DFT results

r2SCAN predicts that a (01-12) slab of Hf2Nb2Mn6GaAl in No. 164 has a surface energy per unit area of 2.23 J m-2.